## HfO2 [P4_2/nmc], hafnium self-interstitial
DFT-HSE06 results
remark: further charges may be stable
ZPL (h⁺ capture at q = +3): 4.18 eV
mean phonon energy ħω for hole capture at q = +3: 60 meV

## Ba2MnO4 [I4/mmm], temp. 600 K
r²SCAN+U results
intragrain lattice thermal conductivity along a for a grain size of 100 nm: 3.2 W/(m K)
b-axis κph within one 100 nm crystallite: 3.2 W/(m K)
c-axis lattice thermal conductivity of a single 100 nm grain: 1.2 W/(m K)

## Ag9Ca2Sn [R-3m]
DFT-r2SCAN results
reflectivity for light of wavelength 450 nm: 68 %
reflectivity for light of wavelength 550 nm: 72 %
reflectivity for light of wavelength 633 nm: 72 %
reflectivity for light of wavelength 650 nm: 72 %

## AgHfVO5 [C2/c]
DFT-r2SCAN results
Vzz at the V nucleus: 0.72 ×10²¹ V/m²
EFG asymmetry parameter η at the V site: 0.17
magnitude of the V quadrupole coupling constant: 0.901 MHz
position of the highest-frequency peak in the vanadium NQR spectrum: 0.192 MHz

## HfTaSi4C6 [Cm]
DFT-r2SCAN results
reflectance at 589 nm: 23.59 %
refractive index at a wavelength of 589 nm: 2.844
extinction coefficient at 589 nm: 0.332
refractive index at a wavelength of 193 nm: 1.871
extinction coefficient at 193 nm: 1.664

## Cl7Pu2Tl2 [Cmmm]
r²SCAN+rVV10 results
Pu local moment: 5.13 μ_B

## Rh2SnTi2 [P4/mbm]
DFT-r2SCAN results
average Bader volume per Ti atom: 9.9 Å³
average Bader volume per Rh atom: 20.1 Å³
average Bader volume per Sn atom: 21.6 Å³

## AlGaPSb [P-4m2], external pressure of 3 GPa
PET-MAD-S 1.6+D3(BJ) (machine-learned potential) results
Tr(κL)/3 at room temperature: 23.15 W/(m K)
κL (⊥ c, 300 K): 26.14 W/(m K)
lattice thermal conductivity κL along c at room temperature: 17.17 W/(m K)
average lattice thermal conductivity of the isotopically pure crystal at room temperature: 23.73 W/(m K)

## AgLaOS [Pcca]
DFT-r2SCAN results
Vzz at the Ag nucleus: -14.8 ×10²¹ V/m²
EFG asymmetry parameter η at the Ag site: 0.52
Vzz at the La nucleus: 9.25 ×10²¹ V/m²
EFG asymmetry parameter η at the La site: 0.18
magnitude of the La quadrupole coupling constant: 46.1 MHz
position of the highest-frequency peak in the lanthanum NQR spectrum: 9.84 MHz

## TiPt4In [Cmcm]
DFT-r2SCAN results
bare conduction-electron plasma energy Ep: 3.23 eV
smallest principal Drude plasma energy ħω_p: 2.69 eV
energy of the lowest-lying plasmon: 12.37 eV
solar absorptance of an opaque sample: 40 %
T_lum (film thickness 10 nm): 13 %
hyperbolic window width: 0.00 eV

## BaFe2O6Te [Cmc2_1]
DFT-r2SCAN results
bulk elastic modulus: 99 GPa

## BaMg2N4W [I-42m]
DFT-r2SCAN results
mass density: 5.98 g/cm³
decomposition energy (negative if stable): 99 meV atom⁻¹
E_coh: 5.07 eV per atom